Computed values

crystal, symmetry, functional, vibrational entropy (50 K) [J/(mol K)], vibrational entropy (100 K) [J/(mol K)], vibrational entropy (200 K) [J/(mol K)], vibrational entropy (298 K) [J/(mol K)], vibrational entropy (600 K) [J/(mol K)], vibrational entropy (1000 K) [J/(mol K)], measured
Mn1 O4 Ti1, No. 14, r2SCAN+U, 2.4, 13.8, 51.0, 88.8, 175.2, 247.8, -
CuRhF6, R-3, r²SCAN, 8.8, 39.2, 109.6, 169.6, 293.6, 392.0, -
Cu2 S2 Se1 Sn1, No. 36, r²SCAN, 30.0, 80.4, 159.0, 213.0, 313.8, 389.4, -
YRuO3, Pnma, r²SCAN, 4.5, 21.5, 60.5, 95.5, 171.0, 232.0, -
Sr3Ru2O7, Ccce, r²SCAN, 20, 77, 192, 283, 472, 619, -
Al13 Cr4 Si4, No. 216, r²SCAN, 15, 92, 298, 464, 802, 1063, -
Cd2Ru2O7, Fd-3m, r²SCAN, 19, 66, 162, 241, 408, 542, -
melilite-type Ba2FeGe2O7, -, r2SCAN+U, 32, 97, 209, 295, 476, 623, -
O6 Sn2 Ti1, No. 136, r²SCAN, 6.3, 30.6, 94.5, 153.9, 286.2, 395.1, -
P5 Sc1, No. 11, r²SCAN, 6.0, 30.6, 86.4, 132.6, 227.4, 301.8, -
Na4Ga3Ge3O12Cl, P-43n, r²SCAN, 44, 147, 345, 504, 846, 1122, -
Al2 Ca1 Se4, No. 66, r2SCAN+rVV10, 28.0, 82.6, 170.1, 231.0, 347.2, 435.4, -
Re1 S1 Te1, No. 216, r²SCAN, 8.1, 27.9, 63.0, 88.5, 138.0, 175.5, -
Mn1 O4 Pd1, No. 12, r2SCAN+U+rVV10, 4.8, 16.8, 49.8, 85.2, 171.0, 242.4, -
Bi4 S3 Te3, No. 160, r2SCAN+rVV10, 87, 200, 351, 447, 618, 745, -
Cu1 Pb1 S3 Y1, No. 62, r²SCAN, 36.0, 86.4, 166.2, 220.8, 321.6, 397.8, -
aragonite-type BaCO3, -, r²SCAN, 11.5, 37.0, 80.0, 110.5, 176.0, 232.5, standard entropy 112.1 J/(mol K) (298 K)
Ba1 Li2 Mg1 O8 P2, No. 147, r²SCAN, 11, 48, 140, 224, 416, 580, -
Cr1 La2 O7 Sb1, No. 74, r2SCAN+U, 14, 53, 142, 220, 387, 521, -
rock-salt YAs, Fm-3m, r²SCAN, 5.6, 22.4, 50.2, 68.8, 102.8, 128.0, -
Gd1 Sn6 V6, No. 191, r²SCAN, 39, 143, 317, 436, 655, 820, -
Fe2In2O7, Fd-3m, r2SCAN+U, 21, 68, 166, 248, 418, 553, -
P4 Pd1 Si4, No. 1, r²SCAN, 10.8, 45.9, 126.0, 194.4, 335.7, 446.4, -
O1 P1 Sb1 Sr4, No. 107, r2SCAN+rVV10, 39.9, 106.4, 203.0, 266.7, 385.0, 473.2, -
K2 Li1 Mn1 O4, No. 12, r2SCAN+U, 17.6, 59.2, 135.2, 193.6, 315.2, 412.8, -
Mo1 W1, No. 65, r²SCAN, 3.2, 16.6, 42.4, 60.4, 94.0, 119.2, -
Bi1 Ni2 O6 Y1, No. 146, r2SCAN+U, 11, 46, 128, 200, 354, 476, -
C4H4CdN10, No. 60, r2SCAN+rVV10, 19, 59, 139, 211, 397, 581, -
La2 O6 Se1, No. 15, r²SCAN, 16.2, 57.6, 138.6, 202.5, 337.5, 446.4, -
F2 Ga2 Ge1 O4, No. 62, r²SCAN, 6.3, 31.5, 97.2, 155.7, 288.0, 396.0, -
Ag1 La1 Se1 Sr1 Te2, No. 63, r2SCAN+rVV10, 48.6, 121.2, 214.8, 272.4, 376.2, 452.4, -
Be1 Li1 Sb1, No. 186, r²SCAN, 5.7, 20.4, 50.4, 74.1, 122.1, 159.3, -